DFT results

r2SCAN gives K2Ti2O5 in C2/m a bulk elastic modulus of 69 GPa.
r2SCAN predicts that CsY<sub>3</sub>Ru<sub>8</sub>Ge<sub>4</sub>Si<sub>2</sub>As<sub>2</sub> in P4/mmm has a bulk elastic modulus of 90 GPa.
HSE12 predicts that Cu4P in I4/m has a bulk elastic modulus of 125 GPa.
r2SCAN gives PdCuAu6 in P4/mmm a bulk elastic modulus of 158 GPa.